We ran r²SCAN with HSE06 band edges on the point defect v(As) in Ca3Ge2As4 (P21/c) (site 4e at 0.0 0.56 0.75, in the growth that favours it most) (remark: further charges may be stable) and found that its defect formation enthalpy with the Fermi energy at midgap is 1.22 eV.
When the point defect Li(Sr) in SrGaAlS4 (P4/nbm) (in the growth that favours it most) is calculated with r²SCAN with HSE06 band edges (remark: further charges may be stable), the defect formation enthalpy with the Fermi energy at midgap is 0.61 eV.
When Ba on Cs's site in CsYCdSe3 (Cmcm) (in the growth that favours it most) is calculated with r²SCAN+rVV10 with HSE06 band edges (remark: further charges may be stable), the defect formation enthalpy with the Fermi energy at midgap is 0.80 eV.
When La on Ca's site in Ca3Zn3Te2O12 (Ia-3d) (in the growth that favours it most) is calculated with r²SCAN with HSE06 band edges, the defect formation enthalpy with the Fermi energy at midgap is -0.66 eV.
When N vacancy in Sr3GaN3 (P63/m) (in the growth that favours it most) is calculated with r²SCAN with HSE06 band edges (remark: further charges may be stable), the defect formation enthalpy with the Fermi energy at midgap is -0.51 eV.
When the point defect Pr(Na) in Na3As (P63/mmc) (site 4f at 1/3 2/3 0.58, in the growth that favours it most) is calculated with r²SCAN with HSE06 band edges (remark: further charges may be stable), the defect formation enthalpy with the Fermi energy at midgap is -0.33 eV.
We ran r²SCAN+rVV10 with HSE06 band edges on the point defect Te(Se) in ordered CdTe0.25Se0.75 (Pmm2) (site 2g at 0 0.26 0.78, in the growth that favours it most) and found that its defect formation enthalpy with the Fermi energy at midgap is 0.01 eV.
When the point defect I(Te) in TiGeTe6 (C2/m) (site 4i at 0.35 0 0.98, in the growth that favours it most) is calculated with r²SCAN+rVV10 with HSE06 band edges, the defect formation enthalpy with the Fermi energy at midgap is 1.00 eV.
When the point defect H(i) in Rb2NaHoF6 (I4/m) (in the growth that favours it most) is calculated with r²SCAN with HSE06 band edges, the defect formation enthalpy with the Fermi energy at midgap is 0.96 eV.
When the point defect H(i) in inverse spinel Zn2SnO4 (P4122) (in the growth that favours it most) is calculated with r²SCAN with HSE06 band edges, the defect formation enthalpy with the Fermi energy at midgap is -0.04 eV.
We ran r²SCAN with HSE06 band edges on the point defect Sr(Ag) in stannite-type Ag2ZnSnS4 (in the growth that favours it most) and found that its defect formation enthalpy with the Fermi energy at midgap is 1.12 eV.
When the point defect Al(Sn) in chalcopyrite CdSnAs2 (I-42d) (in the growth that favours it most) is calculated with r²SCAN+rVV10 with HSE06 band edges, the defect formation enthalpy with the Fermi energy at midgap is 0.41 eV.
We ran r²SCAN with HSE06 band edges on Mg on Al's site in delafossite AgAlO2 (R-3m) (in equilibrium with the phases into which the crystal would decompose) and found that its defect formation enthalpy with the Fermi energy at midgap is 0.58 eV.
When the point defect Si(B) in γ-BiB3O6 (site 4e at 0.32 0.66 0.79, in the growth that favours it most) is calculated with r²SCAN with HSE06 band edges, the defect formation enthalpy with the Fermi energy at midgap is 0.69 eV.
We ran r²SCAN with HSE06 band edges on the point defect Zr(Sc) in ScAlCO (P63mc) (in the growth that favours it most) (remark: further charges may be stable) and found that its defect formation enthalpy with the Fermi energy at midgap is 0.41 eV.
When the point defect Al(Mg) in Mg2Cd2TeSe3 (C2) (in the growth that favours it most) is calculated with r²SCAN+rVV10 with HSE06 band edges, the defect formation enthalpy with the Fermi energy at midgap is -0.37 eV.
We ran r²SCAN with HSE06 band edges on the point defect Se(P) in BaP10 (Cmc21) (site 4a at 0 0.19 0.58, in the growth that favours it most) and found that its defect formation enthalpy with the Fermi energy at midgap is 0.83 eV.
We ran r²SCAN with HSE06 band edges on Y vacancy in Y4C7 (P21/c) (site 4e at 0.05 0.16 0.16, in the growth that favours it most) (remark: further charges may be stable) and found that its defect formation enthalpy with the Fermi energy at midgap is 5.46 eV.
When O vacancy in Bi2O2Se (C2/c) (in the growth that favours it most) is calculated with r²SCAN+rVV10 with HSE06 band edges (remark: further charges may be stable), the defect formation enthalpy with the Fermi energy at midgap is -0.29 eV.
When the point defect Mg(Cu) in Cu2CdSnTeSe3 (Cm) (in the growth that favours it most) is calculated with r²SCAN+rVV10 with HSE06 band edges, the defect formation enthalpy with the Fermi energy at midgap is 0.47 eV.
We ran r²SCAN+rVV10 with HSE06 band edges on N on Te's site in Ag2Al2Te3S (C2) (site 2a at 0 0.7 0, in the growth that favours it most) and found that its defect formation enthalpy with the Fermi energy at midgap is 2.45 eV.
We ran r²SCAN+rVV10 with HSE06 band edges on interstitial H in Mg2CdSeS2 (Cmc21) (in the growth that favours it most) and found that its defect formation enthalpy with the Fermi energy at midgap is 1.72 eV.
When the point defect v(S) in wurtz-kesterite Ag2CdSnS4 (site 2a at 0.37 0.15 1.0, in the growth that favours it most) is calculated with r²SCAN+rVV10 with HSE06 band edges (remark: further charges may be stable), the defect formation enthalpy with the Fermi energy at midgap is 1.32 eV.
We ran r²SCAN with HSE06 band edges on the point defect Ni(Zn) in Zn3SeS2 (Cc) (site 4a at 0.02 0.41 0.01, in the growth that favours it most) and found that its defect formation enthalpy with the Fermi energy at midgap is 0.41 eV.
When Al vacancy in ZnAl2Se4 (I-4) (site 2b at 0 0 0.5, in the growth that favours it most) is calculated with r²SCAN with HSE06 band edges, the defect formation enthalpy with the Fermi energy at midgap is 2.10 eV.
We ran r²SCAN with HSE06 band edges on the point defect Zr(Tb) in Rb2TbYO4 (P-3m1) (in the growth that favours it most) (remark: further charges may be stable) and found that its defect formation enthalpy with the Fermi energy at midgap is -0.65 eV.
We ran r²SCAN with HSE06 band edges on the point defect N(O) in yavapaiite-type BaGe(PO4)2 (site 8j at 0.02 0.25 0.32, in the growth that favours it most) (remark: further charges may be stable) and found that its defect formation enthalpy with the Fermi energy at midgap is 2.16 eV.
We ran r²SCAN with HSE06 band edges on the point defect v(Zn) in Hg2CdZnS4 (I-42m) (in the growth that favours it most) and found that its defect formation enthalpy with the Fermi energy at midgap is 1.70 eV.
When the point defect H(i) in Sr2ZnS3 (Pnma) (in the growth that favours it most) is calculated with r²SCAN with HSE06 band edges, the defect formation enthalpy with the Fermi energy at midgap is 1.65 eV.
When P on Zn's site in Rb2Zn2AsP (P-6m2) (site 1c at 1/3 2/3 0, in the growth that favours it most) is calculated with r²SCAN+rVV10 with HSE06 band edges (remark: further charges may be stable), the defect formation enthalpy with the Fermi energy at midgap is 1.47 eV.
We ran r²SCAN with HSE06 band edges on the point defect Si(i) in wurtzite SiC (in the growth that favours it most) and found that its defect formation enthalpy with the Fermi energy at midgap is 8.37 eV.
We ran r²SCAN+rVV10 with HSE06 band edges on the point defect v(Al) in Ba2CaAl2As4 (C2/m) (in the growth that favours it most) (remark: further charges may be stable) and found that its defect formation enthalpy with the Fermi energy at midgap is 0.97 eV.